* In2Ga2S3Se (Cm), +2% biaxial strain in the (100) plane: r2SCAN+D3(BJ) longest Ga–X distance (X = first-shell neighbor) 2.620 Å, strain perpendicular to the (100) plane -1.302 %